Calculated properties

According to SCAN, monoclinic Pb2NbO2(SeO3)2Cl [P21, No. 4] has a computed min. direct gap of 2.88 eV.
According to r²SCAN, orthorhombic ThTcGaH2 [Cmcm, No. 63] has a bulk elastic modulus of 117 GPa.
According to r²SCAN, monoclinic TlSmW2O8 [C2/c, No. 15] has an electron effective mass in a direction tilted 20 degrees from the perpendicular to the ab plane of 1.0 mₑ, an effective electron mass at 20° to the a direction of 2.5 mₑ and a b-axis electron effective mass of 5.0 mₑ.
According to r²SCAN, trigonal Sr3Cu2TaO9 [P-3m1, No. 164] has a computed bandgap of 0.0 eV.
At the r²SCAN+rVV10 level, monoclinic La4TcCl5 [C2/m, No. 12] shows a degree of transport spin polarisation of -26 %.
At the r²SCAN level, orthorhombic YMnAl [Pnma, No. 62] shows a ΔEf of -0.3 eV per atom.
According to r²SCAN, Ta4Mo5 [P-3m1] has an ab-plane electron-phonon resistivity at room temperature of 4.892 micro-ohm cm, a phonon-limited resistivity along the c axis at room temperature of 6.341 micro-ohm cm, a total EPC strength λ of 0.226 and an electron mean free path at room temperature of 17.70 nm.
According to r²SCAN, rhombohedral KRb2BiF6 [R3, No. 146] has a highest Γ-point phonon frequency of the simulation cell of 426.8 1/cm.
At the r²SCAN level, tetragonal Ba3Ru2P4 [P41212, No. 92] shows a ΔEf of -0.9 eV per atom.
At the r²SCAN+rVV10 level, KLiLaTe4 [P4/nmm] shows a N(EF) with SOC of 0.27 per eV per atom.
According to r²SCAN, orthorhombic Sr2Pt4Al5 [Fmmm, No. 69] has a Pt 5d electron count per atom (filled states) of 9.2, an occupied Pt 5d band center relative to the Fermi level of -3.99 eV, an Al 3p electron count per atom (filled states) of 2.2 and an occupied Al 3p band center relative to the Fermi level of -3.63 eV.
At the r²SCAN level, orthorhombic PrNi5P2 [Immm, No. 71] shows a ħω_p (r²SCAN) of 2.96 eV, a r2SCAN resistivity of a square wire of width 8 nm at room temperature of 62.1 micro-ohm cm, a phonon contribution to the resistivity at 77 K (Ziman formula, r2SCAN meta-GGA) of 8.90 micro-ohm cm, a Drude momentum relaxation time at room temperature calculated with r²SCAN of 10.2 fs, a phonon-limited temperature coefficient of resistivity α (300 K) of 0.366 % per K and a ratio of the largest to the smallest principal resistivity calculated with r2SCAN of 1.43.